Simulation summary

formula & space group & theory & result \\
\hline
ZnBe$_4$Se$_5$ (zinc beryllium selenide) & I-4 & r2SCAN & conventional cell volume 363.8 Å³; number of formula units Z 2 \\
BaPtSb (barium platinum antimonide) & P-6m2 & PBEsol & conventional cell volume (3 atoms) 86.31 Å³ \\
Ti-Ta-Cu compound Ti$_3$Ta$_2$Cu$_5$ & P3m1 & PBEsol & cell volume (Z = 1) 144.1 Å³; volume per atom 14.41 Å³ \\
Ag$_7$SbTe$_6$ & R3 & r²SCAN+rVV10 & unit-cell volume (hexagonal axes) 1098 Å³; number of atoms in the cell 42 \\